* Al₄Zn₃Sr (P4/mmm): DFT-r2SCAN interband ε2 (3 eV) 21, interband ε2 (5 eV) 3.4
* AlIrSc₂ (P4/mmm): DFT-r2SCAN interband ε2 (0.5 eV) 16, interband ε2 (0.75 eV) 12, interband ε2 (1 eV) 15, interband ε2 (1.25 eV) 18, interband ε2 (1.5 eV) 21, interband ε2 (2 eV) 23
* PdNiY₂ (P2₁/m): DFT-r2SCAN interband ε2 (0.5 eV) 29, interband ε2 (0.75 eV) 34, interband ε2 (1 eV) 25, interband ε2 (1.25 eV) 28, interband ε2 (1.5 eV) 24, interband ε2 (2 eV) 17
* Ti₂RhSr₃O₉ (P3̄m1): DFT-r2SCAN interband ε2 (0.5 eV) 0.27, interband ε2 (0.75 eV) 0.07, interband ε2 (1 eV) 0.02, interband ε2 (1.25 eV) 0.12, interband ε2 (1.5 eV) 0.56, interband ε2 (2 eV) 1.8
* Ga₄CuNi₃La₂ (P4̄m2): DFT-r2SCAN interband ε2 (0.5 eV) 84, interband ε2 (0.75 eV) 49, interband ε2 (1 eV) 36, interband ε2 (1.25 eV) 21, interband ε2 (1.5 eV) 21, interband ε2 (2 eV) 13
* Bi₂La₃Te (Immm): r2SCAN+rVV10 interband ε2 (3 eV) 10, interband ε2 (5 eV) 10
* RuRhTe₆ (P1̄): r2SCAN+rVV10 interband ε2 (3 eV) 20, interband ε2 (5 eV) 5.6
* Mg3HfRh4 (R-3m): DFT-r2SCAN interband ε2 (0.5 eV) 26, interband ε2 (0.75 eV) 45, interband ε2 (1 eV) 23, interband ε2 (1.25 eV) 18, interband ε2 (1.5 eV) 22, interband ε2 (2 eV) 15
* Ir₈ScY₃ (R3m): DFT-r2SCAN interband ε2 (3 eV) 13, interband ε2 (5 eV) 7.3
* Zr6TiAs2 (P-62m): DFT-r2SCAN interband ε2 (3 eV) 13, interband ε2 (5 eV) 12
* AuNb₂Hf₂ (I4/mmm): DFT-r2SCAN interband ε2 (3 eV) 14, interband ε2 (5 eV) 10
* MgHfPd2Ga2 (P-3m1): DFT-r2SCAN interband ε2 (0.5 eV) 64, interband ε2 (0.75 eV) 23, interband ε2 (1 eV) 14, interband ε2 (1.25 eV) 9.2, interband ε2 (1.5 eV) 11, interband ε2 (2 eV) 14
* GaBi (Cmcm): r2SCAN+rVV10 interband ε2 (3 eV) 7.7, interband ε2 (5 eV) 3.1
* Cu₂Pd₉Sc (P4/mmm): DFT-r2SCAN interband ε2 (0.5 eV) 131, interband ε2 (0.75 eV) 61, interband ε2 (1 eV) 40, interband ε2 (1.25 eV) 34, interband ε2 (1.5 eV) 28, interband ε2 (2 eV) 17